HSE06 with spin–orbit coupling run on ZnS (space group P3m1) finished: hole mass in the heaviest direction = 2.7 m_e, hole density of states mass = 1.2 m_e, effective density of valence states at 300 K = 3.5e+19 per cm³ [experiment: ZnS (phase not stated): hole mass 0.57 m_e (weighted average)]
HSE06 run on Ca4IrO6 (space group R-3c) finished: hole mass in the heaviest direction = 3.4 m_e, hole density of states mass = 3.1 m_e, effective density of valence states at 300 K = 1.4e+20 per cm³
HSE06 run on 1T-VS2 (space group P-3m1) finished: hole mass in the heaviest direction = 3.6 m_e, hole density of states mass = 0.52 m_e, effective density of valence states at 300 K = 9.3e+18 per cm³
HSE06 with spin–orbit coupling run on AgIn2AsSe2 (space group I-4m2) finished: hole mass in the heaviest direction = 0.82 m_e, hole density of states mass = 0.44 m_e, effective density of valence states at 300 K = 7.4e+18 per cm³
HSE06 run on Sr2Ru7O18 (space group P-1) finished: hole mass in the heaviest direction = 22 m_e, hole density of states mass = 8.6 m_e, effective density of valence states at 300 K = 6.4e+20 per cm³